Simulation summary

We ran MS1 on rubidium dibromoiodide (R-3m) (+2.4% [0001] uniaxial strain, lateral dimensions fixed) and found that its electron effective mass m* is 0.87 m_e.
We ran r2SCAN on CuGaO6Si2 (R3) (-2% equibiaxial strain in (0001)) and found that its electron effective mass m* is 0.38 m_e.